A V_O center in NbTa3Li4O12 in R3, No. 146 (crystallographic site 9b, atomic coordinates (0.05, 0.34, 0.61)) was studied in r²SCAN with HSE06 band edges (remark: further charges may be stable), where its N_unpaired (q = +2) equals 0.00 and its N_unpaired (q = +1) equals 1. Within r2SCAN, In5Y2Ge in Pmmm, No. 47 is found to have a density of states at the Fermi level of 0.37 per eV per atom.